Simulation summary

compound	symmetry	functional	result
NbMoS4	Pm	r2SCAN+rVV10	elastic constant (C44) 14.6 GPa; elastic constant (C55) 14.1 GPa; elastic constant (C66) 77.1 GPa; elastic constant (C15) -3.2 GPa; elastic constant (C25) 2.7 GPa; elastic constant (C35) 0.2 GPa
Zr4Au2In5	P2/m	r²SCAN	elastic constant (C46) 4.3 GPa
C12H20Cl8N2Ni3O2	P-1, no. 2	r2SCAN+rVV10	elastic constant (C24) 1.1 GPa; elastic constant (C25) -0.3 GPa; elastic constant (C26) -2.9 GPa; elastic constant (C34) 1.3 GPa; elastic constant (C35) -1.4 GPa; elastic constant (C36) -0.3 GPa
C22H24CoN4O8	P-1, no. 2	r2SCAN+rVV10	elastic constant (C44) 19.3 GPa; elastic constant (C55) 4.3 GPa; elastic constant (C66) 4.0 GPa; elastic constant (C14) 2.6 GPa; elastic constant (C15) -1.4 GPa; elastic constant (C16) -3.0 GPa